First-principles data

We ran HSE on theta-Ni$_2$Si (space group #194) (remark: without LO-TO splitting) and found that its highest Γ-point phonon frequency is 402 cm-1.